Calculated properties

[HSE06] ThPbI6 (P-31c): computed energy gap = 2.94 eV
[HSE06] PdCuTeO6 (C2/c): computed energy gap = 2.66 eV
[LDA] BiLaLi2Te4 (P2/m), at the lattice parameters of Li2YBiTe4: computed energy gap = 1.16 eV
[PBEsol] BiSrO2Br (P2_1/m): computed energy gap = 3.49 eV
[LDA] BiMg2PO6 (Cmcm): computed energy gap = 3.67 eV
[r2SCANh] ilmenite NaBiO3 (R-3): computed energy gap = 2.57 eV [observed: band gap = 2.6 eV]
[HSE06] IrNiCs2O6 (P-3m1): computed energy gap = 2.16 eV
[r2SCAN+rVV10] Ga2BaGeSe6 (P1): computed energy gap = 2.25 eV [observed: Ga2BaGeSe6 (R3): band gap = 2.81 eV]
[HSE06+D3] Ca2AsPS6 (R3), -0.5% biaxial strain in the (0001) plane: computed energy gap = 3.47 eV
[r²SCAN] Al3Au2PtZrHf2 (Amm2): computed energy gap = 0.00 eV
[r2SCAN+rVV10] Bi4IrBr2 (C2/m): computed energy gap = 0.00 eV
[HSE06] AuCl (I4_1/amd): computed energy gap = 2.14 eV